| compound | symmetry | case | theory | m$_{e}$* [m_0] |
|---|---|---|---|---|
| silver cadmium scandium bromide (AgCdScBr$_{6}$) | P$\bar{3}$1c | - | r2SCAN+rVV10 | 2.20 |
| TaSbO4 | P-1 | - | r2SCAN | 2.40 |
| strontium magnesium nickel hydride (SrMgNiH$_{4}$) | P2$_{1}$3 | - | r2SCAN | 1.30 |
| barium gallate (BaGa$_{2}$O$_{4}$) | I4$_{1}$/a | - | HISS+SOC | 0.34 |
| Eu2Zn(BO3)2 | C2/m | - | r2SCAN | 0.55 |
| Fr5Br4I | Immm | - | r2SCAN+D3(BJ) | 0.34 |
| GdCsPo$_{2}$ | R$\bar{3}$m | - | r2SCAN+rVV10 | 0.61 |
| Cs2CdThO4 | P2/m | - | r2SCAN | 0.38 |
| Mn$_{2}$Mg$_{2}$S$_{3}$Se | Cm | uniaxial strain ε = +1% along [001] | PBEsol | 1.36 |
| C$_{5}$FeO$_{5}$ | C2/c | pressurized to 3 GPa | HSE06+D3 | 3.00 |
| LaTaON2 | Pmc21 | - | r2SCAN | 0.61 |
| CdZn4SeTe4 | Imm2 | - | PBEsol | 0.08 |
| strontium gallium phosphide (Sr$_{5}$Ga$_{2}$P$_{6}$) | Pbam | - | r2SCAN+rVV10 | 0.39 |
| Li2Pd3O4 | Immm | - | r2SCAN | 1.60 |
| barium vanadium oxide (BaV$_{4}$O$_{9}$) | P2/c | - | r2SCAN+U | 42.00 |
| ZnCN2 | R-3m | - | OFR2 | 0.70 |